Computed values

Q: What does r²SCAN+D4 give for orthorhombic SbSF (space group Cmc2<sub>1</sub>, no. 36)?
A: The net moment is 0.00 μB per atom.

Task: estimate the DFT (r2SCAN) result for orthorhombic ZrPtGe (space group Pnma, no. 62).
Answer: net moment 0.00 μB per atom

Task: estimate the DFT (r2SCAN) result for hexagonal Cs<sub>3</sub>Al<sub>2</sub>TaO<sub>7</sub> (space group P6<sub>3</sub>/mmc, no. 194).
Answer: net moment 0.00 μB per atom

Task: estimate the r²SCAN+rVV10 result for Fr4TlIBr4 (space group Cm).
Answer: net moment 0.00 μB per atom